Crystal  Space group  Case  Theory  Remark  Result
ordered BaZr0.125Ti0.875O3  I4mm  hole transport  r²SCAN+SOC  -  thermoelectric power (TEP) at 300 K with doping of 1e+18 per cubic centimetre 641 μV/K; thermoelectric power (TEP) at 300 K with doping of 1e+19 per cubic centimetre 443 μV/K; thermoelectric power (TEP) at 300 K with doping of 1e+20 per cubic centimetre 249 μV/K; thermoelectric power (TEP) at 300 K with doping of 1e+21 per cubic centimetre 81 μV/K
C2H18N8O8P2  P-1  electron transport  HSE06+SOC  -  thermoelectric power (TEP) at 300 K with doping of 1e+18 per cubic centimetre -471 μV/K; thermoelectric power (TEP) at 300 K with doping of 1e+19 per cubic centimetre -278 μV/K; thermoelectric power (TEP) at 300 K with doping of 1e+20 per cubic centimetre -114 μV/K; thermoelectric power (TEP) at 300 K with doping of 1e+21 per cubic centimetre -44 μV/K
MgInF3  C2/m  hole transport  HSE06+SOC  -  thermoelectric power (TEP) at 300 K with doping of 1e+18 per cubic centimetre 648 μV/K; thermoelectric power (TEP) at 300 K with doping of 1e+19 per cubic centimetre 451 μV/K; thermoelectric power (TEP) at 300 K with doping of 1e+20 per cubic centimetre 257 μV/K; thermoelectric power (TEP) at 300 K with doping of 1e+21 per cubic centimetre 87 μV/K
Sb2TeS2  R3m  electron transport  HSE06+SOC  -  thermoelectric power (TEP) at 300 K with doping of 1e+18 per cubic centimetre -396 μV/K; thermoelectric power (TEP) at 300 K with doping of 1e+19 per cubic centimetre -202 μV/K; thermoelectric power (TEP) at 300 K with doping of 1e+20 per cubic centimetre -67 μV/K
chalcopyrite ZnSiP2  -  hole transport  r²SCAN+SOC  -  thermoelectric power (TEP) at 300 K with doping of 1e+18 per cubic centimetre 466 μV/K; thermoelectric power (TEP) at 300 K with doping of 1e+19 per cubic centimetre 285 μV/K; thermoelectric power (TEP) at 300 K with doping of 1e+20 per cubic centimetre 150 μV/K; thermoelectric power (TEP) at 300 K with doping of 1e+21 per cubic centimetre 54 μV/K
Rb2PtTe2  Immm  holes  r²SCAN+SOC  The undoped crystal's own electrons and holes change the coefficient by 10 μV/K or more up to 10¹⁹ per cm³ at 900 K, and the second set's often at heavier doping and lower temperature too. Those values hang on the gap, and on giving electrons and holes the same relaxation time. r2SCAN usually makes a gap too narrow. HSE06 gives these bands a gap of 1.57 eV  thermoelectric power (TEP) at 300 K with doping of 1e+18 per cubic centimetre 716 μV/K; thermoelectric power (TEP) at 300 K with doping of 1e+19 per cubic centimetre 518 μV/K; thermoelectric power (TEP) at 300 K with doping of 1e+20 per cubic centimetre 320 μV/K; thermoelectric power (TEP) at 300 K with doping of 1e+21 per cubic centimetre 127 μV/K
K2ZrGe2O7  C2/c  electron transport  HSE06+SOC  -  thermoelectric power (TEP) at 300 K with doping of 1e+18 per cubic centimetre -400 μV/K; thermoelectric power (TEP) at 300 K with doping of 1e+19 per cubic centimetre -210 μV/K; thermoelectric power (TEP) at 300 K with doping of 1e+20 per cubic centimetre -67 μV/K; thermoelectric power (TEP) at 300 K with doping of 1e+21 per cubic centimetre -36 μV/K
TiAl3-type TaGa3  -  electron transport  r²SCAN+SOC  The undoped crystal's own electrons and holes change the coefficient by 10 μV/K or more up to 10²¹ per cm³ at 300 K, up to 10²¹ at 600 K and up to 10²¹ at 900 K, and the second set's often at heavier doping and lower temperature too. Those values hang on the overlap, and on giving electrons and holes the same relaxation time. HSE06 gives these bands no gap  thermoelectric power (TEP) at 300 K with doping of 1e+18 per cubic centimetre -16 μV/K; thermoelectric power (TEP) at 300 K with doping of 1e+19 per cubic centimetre -16 μV/K; thermoelectric power (TEP) at 300 K with doping of 1e+20 per cubic centimetre -19 μV/K; thermoelectric power (TEP) at 300 K with doping of 1e+21 per cubic centimetre -28 μV/K
CaGa2S4  Cccm  electron transport  r²SCAN+SOC  -  thermoelectric power (TEP) at 300 K with doping of 1e+18 per cubic centimetre -467 μV/K; thermoelectric power (TEP) at 300 K with doping of 1e+19 per cubic centimetre -281 μV/K; thermoelectric power (TEP) at 300 K with doping of 1e+20 per cubic centimetre -139 μV/K
BaCO3  Pmmn  electrons  HSE06+SOC  -  thermoelectric power (TEP) at 300 K with doping of 1e+18 per cubic centimetre -750 μV/K; thermoelectric power (TEP) at 300 K with doping of 1e+19 per cubic centimetre -552 μV/K; thermoelectric power (TEP) at 300 K with doping of 1e+20 per cubic centimetre -356 μV/K; thermoelectric power (TEP) at 300 K with doping of 1e+21 per cubic centimetre -173 μV/K
In2Te5  I4/m  electron transport  HSE06+SOC  -  thermoelectric power (TEP) at 300 K with doping of 1e+18 per cubic centimetre -474 μV/K; thermoelectric power (TEP) at 300 K with doping of 1e+19 per cubic centimetre -283 μV/K; thermoelectric power (TEP) at 300 K with doping of 1e+20 per cubic centimetre -134 μV/K; thermoelectric power (TEP) at 300 K with doping of 1e+21 per cubic centimetre -52 μV/K
PdO2  Pnnm  electrons  HSE06+SOC  -  thermoelectric power (TEP) at 300 K with doping of 1e+18 per cubic centimetre -607 μV/K; thermoelectric power (TEP) at 300 K with doping of 1e+19 per cubic centimetre -412 μV/K; thermoelectric power (TEP) at 300 K with doping of 1e+20 per cubic centimetre -243 μV/K; thermoelectric power (TEP) at 300 K with doping of 1e+21 per cubic centimetre -110 μV/K
MgAl10O16  R3m  electrons  r²SCAN+SOC  -  thermoelectric power (TEP) at 300 K with doping of 1e+18 per cubic centimetre -378 μV/K; thermoelectric power (TEP) at 300 K with doping of 1e+19 per cubic centimetre -190 μV/K; thermoelectric power (TEP) at 300 K with doping of 1e+20 per cubic centimetre -57 μV/K
Mg2ZnN2  C2/m  electron transport  HSE06+SOC  -  thermoelectric power (TEP) at 300 K with doping of 1e+18 per cubic centimetre -308 μV/K; thermoelectric power (TEP) at 300 K with doping of 1e+19 per cubic centimetre -132 μV/K; thermoelectric power (TEP) at 300 K with doping of 1e+20 per cubic centimetre -36 μV/K
Li2SiO3  Cmc21  electron transport  HSE06+SOC  -  thermoelectric power (TEP) at 300 K with doping of 1e+18 per cubic centimetre -419 μV/K; thermoelectric power (TEP) at 300 K with doping of 1e+19 per cubic centimetre -226 μV/K; thermoelectric power (TEP) at 300 K with doping of 1e+20 per cubic centimetre -76 μV/K
rocksalt ScSb  -  hole transport  HSE06+SOC  -  thermoelectric power (TEP) at 300 K with doping of 1e+18 per cubic centimetre -6 μV/K; thermoelectric power (TEP) at 300 K with doping of 1e+19 per cubic centimetre -6 μV/K; thermoelectric power (TEP) at 300 K with doping of 1e+20 per cubic centimetre -5 μV/K; thermoelectric power (TEP) at 300 K with doping of 1e+21 per cubic centimetre -1 μV/K
delafossite CuRhO2  R-3m  electron transport  HSE06+SOC  -  thermoelectric power (TEP) at 300 K with doping of 1e+18 per cubic centimetre -586 μV/K; thermoelectric power (TEP) at 300 K with doping of 1e+19 per cubic centimetre -389 μV/K; thermoelectric power (TEP) at 300 K with doping of 1e+20 per cubic centimetre -200 μV/K; thermoelectric power (TEP) at 300 K with doping of 1e+21 per cubic centimetre -62 μV/K
Zr3O3N2  Cmcm  hole transport  HSE06+SOC  -  thermoelectric power (TEP) at 300 K with doping of 1e+18 per cubic centimetre 644 μV/K; thermoelectric power (TEP) at 300 K with doping of 1e+19 per cubic centimetre 446 μV/K; thermoelectric power (TEP) at 300 K with doping of 1e+20 per cubic centimetre 258 μV/K; thermoelectric power (TEP) at 300 K with doping of 1e+21 per cubic centimetre 117 μV/K
SnTe  Pnma  electron transport  HSE06+SOC  -  thermoelectric power (TEP) at 300 K with doping of 1e+18 per cubic centimetre -428 μV/K; thermoelectric power (TEP) at 300 K with doping of 1e+20 per cubic centimetre -66 μV/K; thermoelectric power (TEP) at 300 K with doping of 1e+21 per cubic centimetre -32 μV/K
Mg2(BO3)F  Pnma  electrons  r²SCAN+SOC  -  thermoelectric power (TEP) at 300 K with doping of 1e+18 per cubic centimetre -398 μV/K; thermoelectric power (TEP) at 300 K with doping of 1e+19 per cubic centimetre -208 μV/K; thermoelectric power (TEP) at 300 K with doping of 1e+20 per cubic centimetre -65 μV/K
Sr4Bi2S  Cmce  electron transport  HSE06+SOC  -  thermoelectric power (TEP) at 300 K with doping of 1e+18 per cubic centimetre -205 μV/K; thermoelectric power (TEP) at 300 K with doping of 1e+19 per cubic centimetre -71 μV/K
TeO2  Ima2  electron transport  HSE06+SOC  -  thermoelectric power (TEP) at 300 K with doping of 1e+18 per cubic centimetre -579 μV/K; thermoelectric power (TEP) at 300 K with doping of 1e+19 per cubic centimetre -380 μV/K; thermoelectric power (TEP) at 300 K with doping of 1e+20 per cubic centimetre -184 μV/K; thermoelectric power (TEP) at 300 K with doping of 1e+21 per cubic centimetre -50 μV/K
SrBeF4  P21/c  hole transport  r²SCAN+SOC  The holes are so heavy that they may hop rather than move in bands, which the calculation assumes  thermoelectric power (TEP) at 300 K with doping of 1e+18 per cubic centimetre 796 μV/K; thermoelectric power (TEP) at 300 K with doping of 1e+19 per cubic centimetre 598 μV/K; thermoelectric power (TEP) at 300 K with doping of 1e+20 per cubic centimetre 399 μV/K; thermoelectric power (TEP) at 300 K with doping of 1e+21 per cubic centimetre 202 μV/K
Li3AsO4  Pmn21  holes  HSE06+SOC  -  thermoelectric power (TEP) at 300 K with doping of 1e+18 per cubic centimetre 693 μV/K; thermoelectric power (TEP) at 300 K with doping of 1e+19 per cubic centimetre 496 μV/K; thermoelectric power (TEP) at 300 K with doping of 1e+20 per cubic centimetre 306 μV/K; thermoelectric power (TEP) at 300 K with doping of 1e+21 per cubic centimetre 152 μV/K